Within r²SCAN, monoclinic As3Sb in Pm (remark: doubtful: it relaxed to a cell whose proportions differ from the given one's by over 8%) is found to have a cell volume V of 101.5 Å³ and a number of formula units Z of 1.

Within GGA-PBE, Ca2Hf2GeCl5 in Immm (remark: doubtful: it relaxed to a cell whose proportions differ from the given one's by over 8%) is found to have a cell volume V (20 atoms) of 493.4 Å³.

monoclinic CdIn3Mg2Sc6 in C2/m was studied in GGA-PBEsol, where its cell volume V equals 519.7 Å³, its number of atoms in the cell equals 24 and its volume per atom equals 21.65 Å³.

Within GGA-PBE, LuPdGa2 in Cmmm is found to have a cell volume V of 307.2 Å³ and a number of atoms in the cell of 16.